First-principles data

At the UppASD on a fit to orders in HSE06 level, trigonal Ni6Fe2O9 (space group P-31m, #162) (couplings: orders-hse06, transition: Néel, kelvin: 300) shows a maximum spin-wave frequency at room temperature of 21.6 THz, a linewidth of the highest-frequency magnons at room temperature of 2.7 THz and an antiferromagnetic ordering temperature T_N taken for the spin dynamics of 522 K.